ordered W₀.₅Mo₀.₅O₃ in R3m, -1% uniaxial strain along [0001] by PET-MAD-S 1.6 (machine-learned potential) → lowest zone-center optical phonon frequency (negative if imaginary) -59.69 cm-1
NbLaBa₂O₆ in I4/m, +1.6% uniaxial strain along [100], other dimensions held by r2SCAN → lowest zone-center optical phonon frequency (negative if imaginary) -62.44 cm-1
PdYGe₂ in R-3m by PBEsol → lowest zone-center optical phonon frequency (negative if imaginary) 120.1 cm-1, phonon-limited in-plane resistivity ρab at 300 K 25.87 uOhm cm, ρc (phonon-limited, 300 K) 24.13 uOhm cm, EPC constant λ 0.464, electron mean free path λ (300 K) 7.418 nm
RuC₄O₄ in Ibam by r²SCAN+rVV10 → lowest zone-center optical phonon frequency (negative if imaginary) 44.05 cm-1
Hf2Ge in I4/mcm, +1.5% shear strain between [001] and [110] by PBEsol → lowest zone-center optical phonon frequency (negative if imaginary) 94.49 cm-1
Ga₂In₂NSb₃ in Cm, at 3 GPa by PET-MAD-S 1.6 (machine-learned potential) → lowest zone-center optical phonon frequency (negative if imaginary) 37.46 cm-1
Co₅Fe₂ in Immm by MACE-MPA-0 (machine-learned potential) → lowest zone-center optical phonon frequency (negative if imaginary) 75.87 cm-1
Ag₂Mn in P4/nmm by r2SCAN (remark: not the ground state) → lowest zone-center optical phonon frequency (negative if imaginary) 62.45 cm-1
TlMgO₆I in P312 by MACE-MPA-0 (machine-learned potential) → lowest zone-center optical phonon frequency (negative if imaginary) 100.3 cm-1
ordered Mg₀.₅Cd₀.₅S in R3m, at 1.5 GPa by r2SCAN → lowest zone-center optical phonon frequency (negative if imaginary) 62.12 cm-1, orientation-averaged phonon thermal conductivity at 300 K 12.20 W/m·K, lattice thermal conductivity κ⊥ (normal to c) at 300 K 13.94 W/m·K, κph ∥ c at 300 K 8.715 W/m·K, directionally averaged lattice thermal conductivity at 300 K without isotope scattering 12.65 W/m·K
RhTi₂ in I4/mmm, +0.5% biaxial strain in the (100) plane by PBEsol → lowest zone-center optical phonon frequency (negative if imaginary) 174.7 cm-1
CuNaF₆ in R-3m, at 1.5 GPa by HSE06 → lowest zone-center optical phonon frequency (negative if imaginary) -33.66 cm-1
KLuO2 in P63/mmc by PBEsol → lowest zone-center optical phonon frequency (negative if imaginary) 40.91 cm-1, direction-averaged optical dielectric constant 3.747, orientationally averaged refractive index in the long-wavelength limit 1.936, ne − no -0.158
GaSe in C2/m, on the lattice of GaTe by r²SCAN+D3(BJ) → lowest zone-center optical phonon frequency (negative if imaginary) 48.52 cm-1
Al₄AgTi₅ in P4/mmm by PBEsol → lowest zone-center optical phonon frequency (negative if imaginary) 72.26 cm-1, phonon-limited in-plane resistivity ρab at 300 K 19.62 uOhm cm, ρc (phonon-limited, 300 K) 53.95 uOhm cm, EPC constant λ 0.377, electron mean free path λ (300 K) 4.500 nm
BaSi2 in P6/mmm by r2SCAN → lowest zone-center optical phonon frequency (negative if imaginary) -96.58 cm-1
C2Cl4S2 in P21/c, at 3 GPa by HSE06+D3(BJ) → lowest zone-center optical phonon frequency (negative if imaginary) 47.16 cm-1
In₂Na₂TeSe₃ in C2 by MACE-MPA-0 (machine-learned potential) → lowest zone-center optical phonon frequency (negative if imaginary) 42.66 cm-1
R-Nb₂O₅, -3% uniaxial strain along [001], other dimensions held by HISS (remark: doubtful) → lowest zone-center optical phonon frequency (negative if imaginary) 103.4 cm-1
Be2Hg2ZnS5 in I-4m2, -2.4% uniaxial strain along [110] by PBEsol → lowest zone-center optical phonon frequency (negative if imaginary) 22.56 cm-1
wolframite-type VInO₄ in P2/c, +0.75% biaxial strain in the (100) plane by r2SCAN → lowest zone-center optical phonon frequency (negative if imaginary) 89.37 cm-1, direction-averaged optical dielectric constant 6.158, orientationally averaged refractive index in the long-wavelength limit 2.482
Pt₁₀RhIr in I4/mmm, -1.5% biaxial strain in the (001) plane by PET-OMAD-S (machine-learned potential) → lowest zone-center optical phonon frequency (negative if imaginary) 47.63 cm-1
SrThBr6 in R-3, +2% biaxial strain in the (0001) plane by PBEsol → lowest zone-center optical phonon frequency (negative if imaginary) 33.18 cm-1, direction-averaged optical dielectric constant 3.392, orientationally averaged refractive index in the long-wavelength limit 1.842, ne − no 0.012
Cu₂MgSiTe₃Se in Cm by SevenNet-0 (machine-learned potential) → lowest zone-center optical phonon frequency (negative if imaginary) 47.88 cm-1